Within PBEsol, LaRhIn [P-62m] is found to have a shear modulus of elasticity of 28 GPa and a Young's modulus of 75 GPa. Ba2AuP [Fm-3m, no. 225] (-1.5% (111) biaxial strain) was studied in PBEsol, where its wavenumber of the lowest-lying optical phonon at the Brillouin zone centre (negative if imaginary) equals 60.28 cm^-1. Within r²SCAN+rVV10, SrPb3O4 [I4mm, no. 107] (remark: doubtful) is found to have a directional harmonic mean hole mass ⟨1/mh*⟩⁻¹ of 2.814 m_0. WSiO4 [I41md, no. 109] was studied in HSE06, where its formation energy from the elements equals -2.1 eV atom⁻¹. Within r2SCAN, Ag3Bi4S8 [C2/m, no. 12] is found to have a real part of the dielectric constant at a wavelength of 633 nm of 12 and an ε2 at 633 nm of 13. Electrons in AuGeP [C2] was studied in HSE06 with spin–orbit coupling, where its maximum power factor divided by relaxation time at 300 K equals 15 ×10¹⁰ W/(m K² s), its maximum power factor divided by relaxation time at 600 K equals 47 ×10¹⁰ W/(m K² s) and its maximum power factor divided by relaxation time at 900 K equals 81 ×10¹⁰ W/(m K² s). Si-Ta-Y-O-N glass (cation ratio Si:Ta:Y = 82:12:6, N/(N+O) = 0.25) was studied in r2SCAN (remark: a learned potential made the glass), where its formation energy per atom (ΔEf) equals -2.383 eV atom⁻¹. Within PBEsol, V2NiAl2B2 [Cmmm] is found to have a cell volume per atom of 11 Å³/atom. Within LDA, Ta4Ir5Ga [C2/m, no. 12] is found to have a calculated density of 19.36 g cm⁻³, a decomposition energy (negative if stable) of 63 meV atom⁻¹ and a density of states at the Fermi level of 0.57 per eV per atom. Within r2SCAN, Ce2TaIr4Si3 [P-4m2, no. 115] is found to have a total magnetic moment per atom of 0.0 μ_B/atom. SrAu2Ga [Pnma, no. 62] was studied in r2SCAN, where its average Bader volume per Sr atom equals 18.5 Å³, its average Bader volume per Au atom equals 26.8 Å³ and its average Bader volume per Ga atom equals 16.6 Å³. In on Ag's site in Ag2InGaO4 [P-3m1] was studied in HSE06 (remark: further charges may be stable), where its ε(+2/+1) − Ev equals 0.81 eV, its Ec − ε(+2/+1) equals 0.94 eV, its ε(+1/0) − Ev equals 1.17 eV and its Ec − ε(+1/0) equals 0.58 eV. Holes in Ba3(BO3)2 [R-3c] was studied in HSE06 with spin–orbit coupling (remark: The holes are so heavy that they may hop rather than move in bands, which the calculation assumes), where its maximum power factor divided by relaxation time at 300 K equals 14 ×10¹⁰ W/(m K² s), its maximum power factor divided by relaxation time at 600 K equals 17 ×10¹⁰ W/(m K² s) and its maximum power factor divided by relaxation time at 900 K equals 17 ×10¹⁰ W/(m K² s). Sr2ScV2O9 [Pm] was studied in r²SCAN+U, where its formation energy from the elements equals -2.9 eV atom⁻¹. Zr8O3N6 [R-3m, no. 166] was studied in r2SCAN, where its calculated density equals 6.88 g cm⁻³, its decomposition energy (negative if stable) equals 95 meV atom⁻¹, its cohesive energy (E_coh) equals 7.15 eV atom⁻¹ and its density of states at the Fermi level equals 0.17 per eV per atom. Within r2SCAN, Ag4(SO4)Te [P213, no. 198] is found to have a mean coefficient of linear thermal expansion at 100 K of 12.5 ppm/°C, a mean coefficient of linear thermal expansion at 200 K of 15.0 ppm/°C, a mean coefficient of linear thermal expansion at 300 K of 15.7 ppm/°C, a mean coefficient of linear thermal expansion at 400 K of 16.1 ppm/°C, a mean coefficient of linear thermal expansion at 500 K of 16.3 ppm/°C and a mean coefficient of linear thermal expansion at 700 K of 16.5 ppm/°C.